DFT results

DFT (r2SCAN) predicts that As4Be2SiSn (I-4, no. 82) has a cell volume of 328.8 Å³ and a number of formula units Z of 2.